Simulation summary

When an oxygen-site vacancy in BaLa2ZnO5 (I4/mcm) (site 4c at 0 0 0) is calculated with DD-RSH-CAM (remark: further charges may be stable), the E(2+/0) - E_VBM is 3.87 eV and the E_CBM - E(2+/0) is 1.92 eV.
We ran LDA on MoNi3Zn2 (P4/mmm) (remark: doubtful: it includes the strain energy of another functional's geometry) and found that its heat of formation is -0.20 eV per atom.
We ran r2SCAN+rVV10 on Mo2CrNbN4 (P-3m1) and found that its heat of formation is -0.74 eV per atom.
When MnInCr4S8 (F-43m) is calculated with r²SCAN, the electron occupation of the 3d subshell per manganese atom is 5.3, the Mn 3d-band center vs. E_F (occupied states) is -3.74 eV, the electron occupation of the 5s subshell per indium atom is 1.0, the In 5s-band center vs. E_F (occupied states) is -8.05 eV, the electron occupation of the 5p subshell per indium atom is 1.5 and the electron occupation of the 3d subshell per chromium atom is 4.7.
We ran PBEsol+DMFT at 600 K with a fixed double counting on Fe6CoGe (R3m) (double counting: fixed, bands: pbesol, kelvin: 600) and found that its smaller of the magnetic-ion shares of the valence and conduction band edge states in DMFT, taken as 0 when no gap exists or a wide band sets it is 0.00 % and its site-averaged persistent magnetic moment μ_Fe in DMFT is 1.85 Bohr magnetons.
We ran r2SCAN+U on CoPtSnO6 (P4_2nm) and found that its plasma energy is 0.93 eV, its Fermi velocity v_F (rms) is 1.24 ×10⁵ m/s, its product of electrical resistivity ρ and carrier mean free path λ is 73.1 ×10⁻¹⁶ Ω m², its lowest free-carrier plasma energy is 0.48 eV, its largest principal value of ω_p is 1.09 eV and its product of bulk resistivity and mean free path (ρ_0λ) along the optimal axis is 54.7 ×10⁻¹⁶ Ω m².
When Au7Zn2Ga2 (Imm2) is calculated with r²SCAN, the worst-axis ρ_0λ is 15.7 ×10⁻¹⁶ Ω m².
We ran mTASK on MgCd3Hg2Te6 (P3m1) (+3.6% uniaxial strain along [1-100], other dimensions held) and found that its calculated bandgap is 0.69 eV.
When Hf2CoNi (P4/mmm) is calculated with r²SCAN, the zz component of the Hf electric-field-gradient tensor in its principal axis system is 1.23 ×10²¹ V/m², the EFG asymmetry parameter η at the Hf site is 0.22, the absolute value of eQV_zz/h at the hafnium nucleus is 100 MHz, the highest-frequency Hf NQR line is 21.4 MHz, the zz component of the Co electric-field-gradient tensor in its principal axis system is -1.03 ×10²¹ V/m² and the EFG asymmetry parameter η at the Co site is 0.21.
When Na6FeBr2Cl6 (Fm-3m) is calculated with r2SCAN+U+rVV10, the energy above the convex hull is 18 meV/atom and the crystal density is 2.63 g/cm^3.
When Hf2Zr3NbN6 (P-62m) is calculated with GGA-PBEsol, the intrinsic resistivity at 300 K is 17.9 uOhm cm.
When the aluminum-tin pair (Al_Ga–Sn_Ga) in indium gallium zinc oxide (P2/m) (an ordered alloy) is calculated with HSE, the pairing energy (Fermi level at the valence band maximum, energy released on pairing) is 0.02 eV, the pairing energy (Fermi level in the middle of the gap, energy released on pairing) is 0.02 eV, the pairing energy (Fermi level at the conduction band minimum, energy released on pairing) is 0.02 eV and the pairing energy (neutral pair from neutral constituents, energy released on pairing) is 0.02 eV.